Calculated properties

When orthorhombic AlSbSe3 [Cmc21, #36] is calculated with r2SCAN and r2SCAN+rVV10, the largest linear electro-optic coefficient is 6.06 pm/V, the maximum n³r is 125 pm/V and the maximum n³r/ε with ε along the applied field is 11.7 pm/V.
We ran r2SCAN+rVV10 on monolayer ZrSe2 on W(100) and found that its unrelaxed work of adhesion is 2.318 J m-2, its out-of-plane spacing between the 2D layer and the electrode is 2.057 Å, its WF of the contact is 4.257 eV and its vacuum level shift on adding the 2D layer is 0.796 eV.
We ran r2SCAN+rVV10 on a-Te0.29Ge0.28Se0.27Sb0.16 (remark: a learned potential made the glass) and found that its harmonic phonon specific heat at 100 K is 0.195 J g⁻¹ K⁻¹, its harmonic phonon specific heat at 150 K is 0.223 J g⁻¹ K⁻¹, its harmonic phonon specific heat at 200 K is 0.235 J g⁻¹ K⁻¹, its harmonic phonon specific heat at 250 K is 0.242 J g⁻¹ K⁻¹, its harmonic phonon specific heat at 300 K is 0.245 J g⁻¹ K⁻¹ and its harmonic phonon specific heat at 400 K is 0.249 J g⁻¹ K⁻¹.
We ran r2SCAN with the coupling to phonons on Ti6Ge5 [Ibam] and found that its linear specific heat coefficient at the r2SCAN level is 47.56 mJ/(mol K²).